Calculated properties

1. K3NiCl6 (P4/mnc): r²SCAN+U+rVV10 energy above hull 95 meV/atom, density 2.42 g/cm³
2. Li3OsO4 (P2/c): r²SCAN energy above hull 9 meV/atom, cohesive energy 4.82 eV/atom, density 6.33 g/cm³, formation energy with spin-orbit coupling -1.798 eV/atom
3. monoclinic BaTiS3 (Cc): r²SCAN energy above hull 0.0 meV/atom, cohesive energy 5.07 eV/atom, density 3.94 g/cm³
4. beta2-Na2UF6: r²SCAN+U energy above hull 18 meV/atom, density 5.79 g/cm³; vs observed: density = 5.74 g/cm³ (β2, hexagonal, X-ray diffraction)